Computed values

compound	symmetry	theory	result
Sn3InO	Pm-3m	r2SCAN	cell volume (5 atoms) 115.0 Å³; volume per atom 23.00 Å³
orthorhombic Mg2Pd3Au	Cmmm	r2SCAN	cell volume (Z = 2) 189.4 Å³
hexagonal BSb	P63/mmc	rev-vdW-DF2	cell volume (4 atoms) 92.80 Å³
orthorhombic K2NiF5	Cmc21	r2SCAN+U	cell volume 520.6 Å³; number of atoms in the cell 32; volume per atom 16.27 Å³
monoclinic Cu2MgO4	C2/c	LDA	cell volume (Z = 4) 300.2 Å³
monoclinic Mg3Hf2Nb2S8	Cm	r2SCAN	cell volume (30 atoms) 528.9 Å³; volume per atom 17.63 Å³
monoclinic Nd4Ga2O9	P21/c	HSE06	cell volume 934.2 Å³; number of formula units Z 4
rhombohedral Na4MnNp3Se8	R-3m	r2SCAN+rVV10	cell volume (hexagonal axes, Z = 3) 1213 Å³
orthorhombic Ga2AlNAs2	Imm2	PBEsol	cell volume (Z = 2) 215.9 Å³
Ti3Ni4Ge4	Immm	r2SCAN	cell volume (Z = 2) 301.4 Å³
orthorhombic LiScTiO4	Pmc21	r2SCAN	cell volume 151.1 Å³; number of formula units Z 2
monoclinic Ge5Si	P21	PET-OMat-S (machine-learned potential)	cell volume 252.1 Å³; number of atoms in the cell 12
α-SnS	Pnma	optB86b-vdW	cell volume (Z = 4) 195.1 Å³
orthorhombic MgSiAs2	Pmc21	r2SCAN	cell volume (8 atoms) 187.8 Å³
monoclinic CdHg4Se2Te3	C2/m	r2SCAN	cell volume 535.4 Å³; number of formula units Z 2
monoclinic Hf3TiSe8	C2/m	PET-MAD-S 1.6 (machine-learned potential)	cell volume (24 atoms) 586.0 Å³